Computed values

Within r²SCAN, rhombohedral LiNaO4W (R3) is found to have a volume of the unit cell (hexagonal axes, Z = 18) of 1974 Å³. rhombohedral C3Ge5 (R3m) was studied in MACE-MPA-0 (machine-learned potential), where its cell volume V (hexagonal axes, 24 atoms) equals 380.7 Å³.